First-principles data

Crystal, Symmetry, Functional, Volume [Å³ per atom]
Li4AgF5, R-3m, r²SCAN+rVV10, 9
DyLi₃S₃, "R3̄, #148", r2SCAN, 19